| Formula | Symmetry | Method | Result |
|---|---|---|---|
| orthorhombic yttrium scandate | Pmn21, No. 31 | HSE06 | volume of the unit cell 232.2 Å³; number of atoms in the cell 20 |
| tetragonal Co2YSi2 | I4/mmm, No. 139 | PBE | volume of the unit cell (10 atoms) 146.8 Å³; volume per atom 14.68 Å³ |
| hexagonal titanium | P6/mmm, No. 191 | TPSS | volume of the unit cell (3 atoms) 50.02 Å³ |
| rhombohedral Pt3RuGeSi3 | R3, No. 146 | PBEsol | volume of the unit cell (hexagonal axes, 24 atoms) 340.4 Å³ |
| orthorhombic PtTi3P2 | Pmma, No. 51 | r2SCAN+rVV10 | volume of the unit cell 187.0 Å³; number of atoms in the cell 12; volume per atom 15.58 Å³ |
| hexagonal stannic oxide | P6222, No. 180 | rigid-ion Morse (force field) | volume of the unit cell (9 atoms) 216.3 Å³ |
| orthorhombic PdRhLaP | Cmcm, No. 63 | PBEsol | volume of the unit cell 293.0 Å³; number of atoms in the cell 16 |
| monoclinic Na7O6P | P21, No. 4 | r2SCAN | volume of the unit cell (Z = 4) 755.4 Å³ |
| orthorhombic Ag2MgSiSe4 | Pmn21, No. 31 | r2SCAN | volume of the unit cell (16 atoms) 401.5 Å³ |
| Cd4S3Se | I4/mmm | AM05 | volume of the unit cell 328.3 Å³; number of formula units Z 2 |
| orthorhombic Hg3CdS2Te2 | Amm2, No. 38 | r2SCANh | volume of the unit cell 481.8 Å³; number of atoms in the cell 16 |
| MoNiAl2 | Fm-3m | HSE03 | volume of the unit cell (16 atoms) 214.2 Å³ |